Simulation summary

SnNpInCl$_{6}$ (P$\bar{3}$1c, trigonal)
functional: r2SCAN+rVV10
volume of the conventional unit cell: 587.3 Å³
number of atoms in the cell: 18
volume per atom: 32.63 Å³

LaRu2C2 (Fddd)
functional: r2SCAN
volume of the conventional unit cell: 564.4 Å³
number of formula units Z: 8

ZnAu$_{5}$Sc$_{6}$ (Cmmm, orthorhombic)
functional: r2SCAN
volume of the conventional unit cell (Z = 2): 462.5 Å³

lanthanum yttrium oxide (LaYO$_{3}$) (R3, rhombohedral)
functional: SevenNet-l3i5+D3(BJ) (machine-learned potential)
volume of the conventional unit cell (hexagonal axes): 956.2 Å³
number of formula units Z: 12